First-principles data

cubic Si₅Ge₃ (P4̄3m, no. 215) was studied in PET-OMAD-S (machine-learned potential), where its conventional cell volume (8 atoms) equals 167.1 Å³ and its volume per atom equals 20.89 Å³.
Within MS1, cubic AlSb (Pa3̄, no. 205) is found to have a volume of the conventional unit cell of 433.2 Å³ and a number of formula units Z of 8.
cubic MgCu₄Sn (F4̄3m, no. 216) was studied in SCAN+rVV10, where its cell volume (24 atoms) equals 332.8 Å³.
monoclinic SnS₂O₈ (C2/m, no. 12) was studied in r²SCAN+rVV10, where its conventional cell volume equals 279.4 Å³ and its number of formula units Z equals 2.
Within WC, trigonal GaBNP (P3m1, no. 156) is found to have a cell volume of 47.70 Å³ and a number of atoms in the cell of 4.
monoclinic Ba₆SbB₃S₁₂ (P2₁/c, no. 14) was studied in PBEsol, where its cell volume (88 atoms) equals 2164 Å³.
Within r²SCAN, rhombohedral Cu₃Pt₃S₈ (R3̄m, no. 166) is found to have a cell volume (hexagonal axes, Z = 3) of 758.5 Å³.
Within r²SCAN0, cubic elpasolite Cs₂KMnF₆ is found to have a conventional cell volume of 729.2 Å³ and a number of atoms in the cell of 40.
orthorhombic LaYPt₄Ni₆ (Immm, no. 71) was studied in PBEsol, where its cell volume V equals 369.1 Å³ and its number of formula units Z equals 2.
monoclinic TaNbCr₂Mo₈ (C2/m, no. 12) was studied in PBEsol, where its volume of the unit cell equals 360.4 Å³ and its number of formula units Z equals 2.
tetragonal Ca₂BiNbO₆ (P4/mmm, no. 123) was studied in PBE, where its unit cell volume (10 atoms) equals 151.7 Å³.
Within BEEF-vdW, cubic AlRuO₃ (Pm3̄m, no. 221) is found to have a unit cell volume of 59.44 Å³ and a number of formula units Z of 1.
tetragonal In₂TeS₄ (I4/m, no. 87) was studied in r²SCAN, where its cell volume equals 374.1 Å³ and its number of formula units Z equals 2.
BaAg2SnS4 (I222) was studied in r²SCAN, where its unit cell volume equals 406.2 Å³ and its number of formula units Z equals 2.
trigonal RaSrNb₄N₈ (P3̄1m, no. 162) was studied in r²SCAN, where its unit cell volume (Z = 1) equals 240.5 Å³.
AgSb2AlSe5 (P3m1) was studied in rev-vdW-DF2, where its unit-cell volume (9 atoms) equals 213.5 Å³ and its volume per atom equals 23.72 Å³.
cubic Rb₂CaMgF₆ (Fm3̄m, no. 225) was studied in r²SCAN, where its unit cell volume equals 609.9 Å³ and its number of atoms in the cell equals 40.
Within r²SCAN, α-EuB₂O₄ is found to have a cell volume (28 atoms) of 341.6 Å³.
orthorhombic HfGaGe (Imma, no. 74) was studied in PBEsol, where its unit cell volume (Z = 4) equals 206.4 Å³ and its volume per atom equals 17.20 Å³.
Within Stillinger-Weber (force field), rhombohedral Cd₂Zn₅STe₆ (R3m, no. 160) is found to have a cell volume (hexagonal axes) of 1193 Å³ and a number of atoms in the cell of 42.
Within r²SCAN+rVV10, tetragonal Cs₄Te₂Cl₃ (P4/mmm, no. 123) is found to have a cell volume of 339.2 Å³, a number of atoms in the cell of 9 and a volume per atom of 37.69 Å³.
PdSnF8 (C2) was studied in rev-vdW-DF2, where its conventional cell volume equals 261.0 Å³ and its number of atoms in the cell equals 20.
Within PBE+U, orthorhombic EuGaBi₄ (Pnma, no. 62) is found to have a cell volume (24 atoms) of 803.8 Å³.
tetragonal Li₂CdSiSe₄ (I4̄, no. 82) was studied in LDA, where its unit cell volume equals 367.5 Å³, its number of atoms in the cell equals 16 and its volume per atom equals 22.97 Å³.